With r²SCAN+rVV10, we obtain for CsGaSe$_{2}$-mC64 a ⟨V$_{Bader}$⟩(Cs) of 37.3 Å3, a ⟨V$_{Bader}$⟩(Ga) of 14.5 Å3 and a ⟨V$_{Bader}$⟩(Se) of 37.1 Å3. With DFT (r2SCAN), we obtain for orthorhombic HfInMnS$_{3}$ [Cmcm] a ⟨V$_{Bader}$⟩(Mn) of 12.3 Å3, a ⟨V$_{Bader}$⟩(In) of 25.9 Å3, a ⟨V$_{Bader}$⟩(Hf) of 12.4 Å3 and a ⟨V$_{Bader}$⟩(S) of 25.0 Å3. With r²SCAN+U, we obtain for orthorhombic FeO$_{4}$Ta [Cmmm] a ⟨V$_{Bader}$⟩(Fe) of 7.6 Å3, a ⟨V$_{Bader}$⟩(Ta) of 9.0 Å3 and a ⟨V$_{Bader}$⟩(O) of 12.6 Å3. With DFT (r2SCAN), we obtain for tetragonal Co$_{2}$ScZr$_{2}$ [P4/mbm] a ⟨V$_{Bader}$⟩(Sc) of 13.7 Å3, a ⟨V$_{Bader}$⟩(Zr) of 16.3 Å3 and a ⟨V$_{Bader}$⟩(Co) of 21.2 Å3. With r²SCAN+U, we obtain for trigonal CoO$_{6}$Sb$_{2}$ [P$\bar{3}$1m] a ⟨V$_{Bader}$⟩(Co) of 10.0 Å3, a ⟨V$_{Bader}$⟩(Sb) of 9.0 Å3 and a ⟨V$_{Bader}$⟩(O) of 12.8 Å3. With r²SCAN+rVV10, we obtain for Sr3Sn2Bi4 [C2/c] a ⟨V$_{Bader}$⟩(Sr) of 22.1 Å3, a ⟨V$_{Bader}$⟩(Sn) of 38.5 Å3 and a ⟨V$_{Bader}$⟩(Bi) of 45.1 Å3. With r²SCAN+rVV10, we obtain for triclinic C$_{38}$H$_{34}$Br$_{2}$P$_{2}$Pd [P$\bar{1}$] a ⟨V$_{Bader}$⟩(Pd) of 22.6 Å3, a ⟨V$_{Bader}$⟩(C) of 11.3 Å3, a ⟨V$_{Bader}$⟩(P) of 10.4 Å3, a ⟨V$_{Bader}$⟩(H) of 6.6 Å3 and a ⟨V$_{Bader}$⟩(Br) of 37.4 Å3. Calculations on rhombohedral AsBa$_{8}$Br$_{4}$Sb$_{3}$ [R$\bar{3}$m] with r²SCAN+rVV10 yield a ⟨V$_{Bader}$⟩(Ba) of 31.1 Å3, a ⟨V$_{Bader}$⟩(Sb) of 57.8 Å3, a ⟨V$_{Bader}$⟩(As) of 49.9 Å3 and a ⟨V$_{Bader}$⟩(Br) of 45.0 Å3. With r²SCAN+rVV10, we obtain for triclinic C$_{12}$H$_{14}$O$_{16}$Zn$_{3}$ [P$\bar{1}$] a ⟨V$_{Bader}$⟩(Zn) of 10.0 Å3, a ⟨V$_{Bader}$⟩(H) of 4.1 Å3, a ⟨V$_{Bader}$⟩(C) of 6.1 Å3 and a ⟨V$_{Bader}$⟩(O) of 15.7 Å3. Calculations on monoclinic AsISe [P2$_{1}$/c] with r²SCAN+rVV10 yield a ⟨V$_{Bader}$⟩(As) of 20.4 Å3, a ⟨V$_{Bader}$⟩(Se) of 28.9 Å3 and a ⟨V$_{Bader}$⟩(I) of 40.8 Å3. Calculations on SrAu10Bi [Pmmm] with DFT (r2SCAN) yield a ⟨V$_{Bader}$⟩(Sr) of 18.9 Å3, a ⟨V$_{Bader}$⟩(Au) of 20.6 Å3 and a ⟨V$_{Bader}$⟩(Bi) of 27.4 Å3. With DFT (r2SCAN), we obtain for orthorhombic BMoTi [Cmcm] a ⟨V$_{Bader}$⟩(Ti) of 9.0 Å3, a ⟨V$_{Bader}$⟩(Mo) of 17.1 Å3 and a ⟨V$_{Bader}$⟩(B) of 10.3 Å3. Calculations on trigonal Al$_{2}$NiPt$_{3}$Y$_{2}$ [P3m1] with DFT (r2SCAN) yield a ⟨V$_{Bader}$⟩(Y) of 14.5 Å3, a ⟨V$_{Bader}$⟩(Ni) of 18.1 Å3, a ⟨V$_{Bader}$⟩(Pt) of 27.4 Å3 and a ⟨V$_{Bader}$⟩(Al) of 8.1 Å3. With r²SCAN+rVV10, we obtain for C8H8Cl2CoN4S2 [C2/c] a ⟨V$_{Bader}$⟩(Co) of 11.2 Å3, a ⟨V$_{Bader}$⟩(C) of 9.5 Å3, a ⟨V$_{Bader}$⟩(N) of 12.7 Å3, a ⟨V$_{Bader}$⟩(H) of 5.1 Å3, a ⟨V$_{Bader}$⟩(S) of 32.0 Å3 and a ⟨V$_{Bader}$⟩(Cl) of 33.0 Å3. With r²SCAN+U, we obtain for cubic MnO$_{6}$Pb$_{2}$W [Fm$\bar{3}$m] a ⟨V$_{Bader}$⟩(Pb) of 20.1 Å3, a ⟨V$_{Bader}$⟩(Mn) of 9.0 Å3, a ⟨V$_{Bader}$⟩(W) of 8.2 Å3 and a ⟨V$_{Bader}$⟩(O) of 12.6 Å3. With DFT (r2SCAN), we obtain for tetragonal AgHf$_{8}$Pd$_{3}$ [P4/mmm] a ⟨V$_{Bader}$⟩(Hf) of 17.5 Å3, a ⟨V$_{Bader}$⟩(Pd) of 22.3 Å3 and a ⟨V$_{Bader}$⟩(Ag) of 23.2 Å3. With DFT (r2SCAN), we obtain for Y3Mg3RhCuAu [P-6] a ⟨V$_{Bader}$⟩(Y) of 17.2 Å3, a ⟨V$_{Bader}$⟩(Mg) of 8.5 Å3, a ⟨V$_{Bader}$⟩(Rh) of 38.3 Å3, a ⟨V$_{Bader}$⟩(Cu) of 39.1 Å3 and a ⟨V$_{Bader}$⟩(Au) of 39.1 Å3. With r²SCAN+rVV10, we obtain for Ba3LaInSe6 [R-3c] a ⟨V$_{Bader}$⟩(Ba) of 27.4 Å3, a ⟨V$_{Bader}$⟩(La) of 23.1 Å3, a ⟨V$_{Bader}$⟩(In) of 16.4 Å3 and a ⟨V$_{Bader}$⟩(Se) of 35.7 Å3. With DFT (r2SCAN), we obtain for tetragonal Ir$_{5}$Y$_{4}$Zr [P4/mmm] a ⟨V$_{Bader}$⟩(Y) of 13.7 Å3, a ⟨V$_{Bader}$⟩(Zr) of 12.3 Å3 and a ⟨V$_{Bader}$⟩(Ir) of 25.7 Å3. With DFT (r2SCAN), we obtain for FeB [Cmcm] a ⟨V$_{Bader}$⟩(Fe) of 8.8 Å3 and a ⟨V$_{Bader}$⟩(B) of 7.3 Å3. With DFT (r2SCAN), we obtain for tetragonal In$_{12}$La$_{3}$Mg [P4/mmm] a ⟨V$_{Bader}$⟩(La) of 24.0 Å3, a ⟨V$_{Bader}$⟩(Mg) of 7.9 Å3 and a ⟨V$_{Bader}$⟩(In) of 28.5 Å3. Calculations on orthorhombic CaCo$_{5}$Si$_{3}$ [Cmcm] with DFT (r2SCAN) yield a ⟨V$_{Bader}$⟩(Ca) of 13.1 Å3, a ⟨V$_{Bader}$⟩(Co) of 13.2 Å3 and a ⟨V$_{Bader}$⟩(Si) of 14.8 Å3. With DFT (r2SCAN), we obtain for Y8CoCu2 [C2/m] a ⟨V$_{Bader}$⟩(Y) of 21.8 Å3, a ⟨V$_{Bader}$⟩(Co) of 39.6 Å3 and a ⟨V$_{Bader}$⟩(Cu) of 35.3 Å3. With r²SCAN+rVV10, we obtain for Ca2CeBr6 [C2/m] a ⟨V$_{Bader}$⟩(Ca) of 13.6 Å3, a ⟨V$_{Bader}$⟩(Ce) of 25.3 Å3 and a ⟨V$_{Bader}$⟩(Br) of 40.6 Å3. Calculations on rhombohedral BaNi [R$\bar{3}$m] with r²SCAN+rVV10 yield a ⟨V$_{Bader}$⟩(Ba) of 42.7 Å3 and a ⟨V$_{Bader}$⟩(Ni) of 20.4 Å3. Calculations on monoclinic As$_{4}$CrFe$_{3}$ [Pm] with DFT (r2SCAN) yield a ⟨V$_{Bader}$⟩(Cr) of 10.5 Å3, a ⟨V$_{Bader}$⟩(Fe) of 11.0 Å3 and a ⟨V$_{Bader}$⟩(As) of 18.8 Å3. Calculations on monoclinic GdO$_{9}$Sb$_{3}$ [P2$_{1}$/m] with DFT (r2SCAN) yield a ⟨V$_{Bader}$⟩(Gd) of 14.1 Å3, a ⟨V$_{Bader}$⟩(Sb) of 9.0 Å3 and a ⟨V$_{Bader}$⟩(O) of 13.3 Å3. Calculations on orthorhombic Ag$_{5}$S$_{4}$Si [Pmmn] with DFT (r2SCAN) yield a ⟨V$_{Bader}$⟩(Ag) of 21.4 Å3, a ⟨V$_{Bader}$⟩(Si) of 6.1 Å3 and a ⟨V$_{Bader}$⟩(S) of 26.0 Å3. With r²SCAN+rVV10, we obtain for trigonal BiP$_{2}$Y$_{3}$ [P$\bar{3}$m1] a ⟨V$_{Bader}$⟩(Y) of 15.8 Å3, a ⟨V$_{Bader}$⟩(Bi) of 40.5 Å3 and a ⟨V$_{Bader}$⟩(P) of 31.7 Å3. With r²SCAN+U, we obtain for KLiPu2O4 [Cmcm] a ⟨V$_{Bader}$⟩(K) of 20.0 Å3, a ⟨V$_{Bader}$⟩(Li) of 2.9 Å3, a ⟨V$_{Bader}$⟩(Pu) of 19.0 Å3 and a ⟨V$_{Bader}$⟩(O) of 16.1 Å3. Calculations on triclinic Cu$_{2}$S$_{3}$SeSnZn [P1] with DFT (r2SCAN) yield a ⟨V$_{Bader}$⟩(Cu) of 14.3 Å3, a ⟨V$_{Bader}$⟩(Zn) of 13.5 Å3, a ⟨V$_{Bader}$⟩(Sn) of 19.4 Å3, a ⟨V$_{Bader}$⟩(Se) of 28.5 Å3 and a ⟨V$_{Bader}$⟩(S) of 24.9 Å3. With DFT (r2SCAN), we obtain for monoclinic Fe$_{3}$Ni$_{4}$Zr$_{2}$ [C2/m] a ⟨V$_{Bader}$⟩(Zr) of 13.3 Å3, a ⟨V$_{Bader}$⟩(Fe) of 12.5 Å3 and a ⟨V$_{Bader}$⟩(Ni) of 13.9 Å3.